Simulation summary

According to HSE06 hybrid DFT, the rubidium silver carbide RbAgC₂ (P4₂/mmc) has an energy of formation of 0.35 eV/atom.
At the r2SCAN meta-GGA level, intermetallic LiYCo₂Al₂ (Imm2) shows a net moment of 0.38 μB/atom.
At the HSE06 hybrid DFT level, Sc5InTe4 (I4/m) (at 0.5 GPa) shows a calculated band gap of 0.00 eV.
According to r2SCAN with spin–orbit coupling, SrSnSi₃O₉ (P6̄c2) has a valence spin splitting of 6 meV and a conduction spin splitting of 0.00 meV.